| Compound | Space group | Theory | Result |
|---|---|---|---|
| Y-Pd-Al compound YPd5Al2 | I4/mmm | r2SCAN | net moment 0.00 μB/formula unit |
| Co-Ru-Al compound Co5RuAl6 | Cmmm | r2SCAN | magnetic moment 0.00 μB per formula unit |
| Li-Pt-Al compound Li2PtAl | F-43m | r2SCAN | net moment 0.00 μB/formula unit |
| barium thorium iron arsenide (BaTh2FeAs6) | P21/m | r2SCAN | magnetic moment 0.00 μB/formula unit |
| NaSb3O8 | P2 | LDA | magnetic moment 0.00 μB per formula unit |
| Fe-Co-Ni compound FeCo4Ni4 | I4/mmm | PBEsol | net moment 11.61 μB per formula unit |
| BaAg4Te3 | Cmcm | r2SCAN+rVV10 | net magnetic moment 0.00 μB per formula unit |
| lanthanum germanide (La4Ge7) | C2221 | r2SCAN | total spin moment per formula unit 0.00 μB |